Simulation summary

HSE06+D3 predicts that C16H16N2S4 (P-1) has a unit cell volume (38 atoms) of 416.1 Å³ and a volume per atom of 10.95 Å³.

rev-vdW-DF2 predicts that HfTi3Si2Ge2 (Pm) has a unit cell volume of 129.2 Å³ and a number of formula units Z of 1.